DFT-r2SCAN predicts that La₂Cu₃AgGa₄ intermetallic (#115) has a CIE 1976 lightness of 79, an a* coordinate in CIELAB color space of 1, a b* (CIELAB color) of 5 and a C* of 5.

DFT-r2SCAN predicts that SrAu₃Al₃ intermetallic (#11) has a CIE 1976 lightness of 81, an a* coordinate in CIELAB color space of 6, a b* (CIELAB color) of 6 and a C* of 8.

DFT-r2SCAN gives Ca2PtAl3 (R-3m) a CIE 1976 lightness of 85, an a* coordinate in CIELAB color space of 1, a b* (CIELAB color) of 5 and a C* of 5.

DFT-r2SCAN predicts that Ta₅N₆ (tantalum nitride) (#193) has a CIE 1976 lightness of 74, an a* coordinate in CIELAB color space of 2, a b* (CIELAB color) of 1 and a C* of 2.